Calculated properties

Formula	Space group	System	Functional	Remark	Result
Mg4Te3Se	P-4m2	-	r2SCAN+rVV10	-	K_0 41 GPa
TmIn₃ (100)/GdInO₃ (101̄0) interface	-	-	r2SCAN+rVV10 with HSE06 band edges	this method failed a lab check: a barrier's change between two metals on one substrate; 4f levels left out	n-type SBH -0.150 eV; p-type SBH 3.69 eV
Zr2Cu3In2	R-3m	-	PBEsol	-	formation energy from the elements -0.1 eV/atom
MnGa₂Te₃S	P1, #1	at 300 K	r2SCAN+rVV10	-	lattice contribution to the thermal conductivity 5.1 W m⁻¹ K⁻¹; κ_L (isotopically pure) 5.2 W m⁻¹ K⁻¹; lattice thermal conductivity of a polycrystal with 100 nm grains 2.7 W m⁻¹ K⁻¹; thermal diffusivity due to phonons 3.7 mm²/s; constant-volume volumetric heat capacity ρc_v 1.37 MJ/(m³ K); heat-capacity-weighted anharmonic linewidth-to-frequency ratio in percent 1.1